r²SCAN with spin–orbit coupling predicts that holes in NaLuS2 (R-3m) has a Seebeck coefficient (1e+18 cm⁻³ doping, 600 K) of 654 uV/K, a Seebeck coefficient (1e+19 cm⁻³ doping, 600 K) of 457 uV/K, a Seebeck coefficient (1e+20 cm⁻³ doping, 600 K) of 271 uV/K and a Seebeck coefficient (1e+21 cm⁻³ doping, 600 K) of 126 uV/K.
r²SCAN gives PtTi$_3$Se$_6$ (R$\bar{3}$, rhombohedral) a DOS(E$_F$) of 0.34 per eV per atom.